DFT results

compound, space group, case, method, remark, result
Co₇Ir₃ intermetallic, Amm2, -, DFT (r2SCAN), -, heat of formation 0.05 eV atom⁻¹
RbClF6, R-3m, -, BEEF-vdW, -, V/N 17.4 Å3/atom
Bi6ZnO8(SO4)2, C2, "(100) surface, ending in O over O", DFT (r2SCAN), -, "shift of the outer O atoms toward the vacuum, relative to the slab midplane -0.10 Å"
P-4m2 HgCdTe2(001) [zincblende (100)] on I4/mmm Sr4As2O(001), -, -, r²SCAN+rVV10 with HSE06 band edges, -, valence band lineup (HgCdTe₂ measured from Sr₄As₂O) 0.136 eV; conduction band lineup (HgCdTe₂ measured from Sr₄As₂O) -1.18 eV
calcium vanadium oxide CaVO₂, R3̄m, -, DFT (PBEsol), not the ground state, lowest zone-centre optic mode frequency (negative when imaginary) 216.1 cm-1
tin lead sulfide SnPb₃S₈, P422, -, DFT (PBEsol), -, theoretical bandgap energy 0.00 eV
(NH₄)₄(CO₃)(HCO₃)₂·H₂O, Fmm2, -, r²SCAN+rVV10, -, per-atom electron population of the occupied N(2p) states 4.2; occupied N 2p band center relative to the valence band maximum -6.99 eV
rock-salt HgO, -, under 4 GPa, hybrid DFT (HSE06), -, mean density of states in a window of roughly ±0.2 eV centred on E_F 0.252 states/eV per atom; average electron speed at the Fermi level 3.360 10⁵ m/s
TaAgAu intermetallic, P4/nmm, -, DFT (r2SCAN), -, imaginary part of the interband dielectric function at 0.5 eV 37; imaginary part of the interband dielectric function at 0.75 eV 60; imaginary part of the interband dielectric function at 1 eV 51; imaginary part of the interband dielectric function at 1.25 eV 39; imaginary part of the interband dielectric function at 1.5 eV 36; imaginary part of the interband dielectric function at 2 eV 15
Mg₃S₂Se, P3̄m1, temperature: 300, hybrid DFT (HSE06), -, "component of the lattice thermal conductivity tensor along c at 300 K (DFT-HSE06, BTE) 4.69 W/m·K"
calcium boride CaB₄, P4/mbm, -, DFT (r2SCAN), -, B_0 149 GPa
NbRh2Hg, Fmmm, -, PET-MAD-S 1.6 (machine-learned potential), -, highest phonon frequency at q = 0 for the cell used in the calculation 199.4 cm-1
Mg2C, Fm-3m, "(110) surface, 11.5 Å film", TASK, -, conduction band minimum below the vacuum level 2.54 eV
cadmium zinc selenide Cd₄ZnSe₅, R3m, "antisite Se on the Cd sublattice, at (0, 0, 0.4), Wyckoff 3a", r²SCAN+rVV10 with HSE06 band edges, -, unpaired-electron count n_unp at a net charge of +2 0.00; unpaired-electron count n_unp at a net charge of +1 1; unpaired-electron count n_unp at a net charge of 0 0.00; unpaired-electron count n_unp at a net charge of -1 1; unpaired-electron count n_unp at a net charge of -2 0.00
Ca₃Zn₂In₄ intermetallic, C2/m, -, DFT (r2SCAN), -, Bader volume averaged over Ca sites 15.2 Å³; Bader volume averaged over Zn sites 25.2 Å³; Bader volume averaged over In sites 32.3 Å³
O₈SeTe₃, C2, under 2 GPa, DFT (r2SCAN), -, lowest zone-centre optic mode frequency (negative when imaginary) 57.02 cm-1
W₂Mo₄RuIr intermetallic, Pmmm, -, optB88-vdW, -, mean density of states in a window of roughly ±0.4 eV centred on E_F 1.083 states/eV per atom
SrCaMg₆ intermetallic, Amm2, -, DFT (r2SCAN), -, "Re(ε) at 633 nm -16; optical dielectric constant (imaginary part, 633 nm) 7.7"
Ga2NP, -, "(110) film, about 9 Å thick (on the ordered crystal's own axes), with As for the outermost P", hybrid DFT (HSE06), -, ionisation energy 5.80 eV
TaNi3Si5, Imm2, -, DFT (PBEsol), -, heat of formation -0.39 eV atom⁻¹
gold iridium sulfide AuIrS₂, R3̄m, -, DFT (r2SCAN), -, single-crystal elastic constant C11 180 GPa; single-crystal elastic constant C12 72.9 GPa; single-crystal elastic constant C13 97.2 GPa; single-crystal elastic constant C33 336 GPa; single-crystal elastic constant C44 20.7 GPa; single-crystal elastic constant C14 -3.1 GPa
InₓAl₁₋ₓSb (x = 0.6875)/In₀.₉₃₇₅Al₀.₀₆₂₅As₀.₁₂₅Sb₀.₈₇₅ heterojunction grown on InSb(001), -, -, HSE06 + SOC, a layer has next to no gap, conduction band lineup (In₀.₉₃₇₅Al₀.₀₆₂₅As₀.₁₂₅Sb₀.₈₇₅ measured from In₀.₆₈₇₅Al₀.₃₁₂₅Sb) -0.426 eV; valence band lineup (In₀.₆₈₇₅Al₀.₃₁₂₅Sb measured from In₀.₉₃₇₅Al₀.₀₆₂₅As₀.₁₂₅Sb₀.₈₇₅) -0.0401 eV; theoretical energy gap of In₀.₆₈₇₅Al₀.₃₁₂₅Sb 0.448 eV; theoretical energy gap of In₀.₉₃₇₅Al₀.₀₆₂₅As₀.₁₂₅Sb₀.₈₇₅ -0.0179 eV
Lu₃HfPd₄ intermetallic, Cm, -, DFT (r2SCAN), -, mean density of states in a window of roughly ±0.4 eV centred on E_F 0.543 states/eV per atom; ΔH_mix relative to LuPd (Cmcm) and HfPd (Cmcm) 12.05 meV per atom
BeHgSn2As4, I-42m, -, MACE-MPA-0 (machine-learned potential), -, B_0 56 GPa